## Zr3C2 (space group R-3m, rhombohedral), F_i
r²SCAN results
binding energy (BE) of one additional F atom: 4.51 eV
volume occupied by a single inserted F atom: 0.6 Å³
net cell magnetic moment change ΔM for one added F atom: 0.00 Bohr magnetons

## rubidium bromate (space group R3m, rhombohedral)
HSE results
calculated minimum direct band gap: 5.41 eV
calculated band gap including spin-orbit coupling: 5.32 eV

## Ba3Pd2In3 (space group Cmcm)
r²SCAN results
electronic DOS at the Fermi energy: 0.68 per eV per atom

## BiEu2K2Sb (space group P4mm, tetragonal)
r2SCAN+rVV10 results
m* of holes parallel to the (001) plane: 36 mₑ

## InMg2AgTe4 (space group I-42m, tetragonal)
r2SCAN + spin-orbit coupling results
Seebeck coefficient at zero doping and T = 900 K: -450 μV K⁻¹

## α-rubidium azide (space group I4/mcm, tetragonal)
r²SCAN results
mean Rb on-site force constant: 34 N/m
mean N on-site force constant: 671 N/m

## TbAgSe2 (space group Pnma)
r²SCAN results
remark: 4f moments left out
net magnetic moment μ: 0.00 Bohr magnetons per atom

## AlIn5P3Sb3 (space group P3m1, trigonal)
SCAN+rVV10 results
calculated VBM–CBM gap: 0.00 eV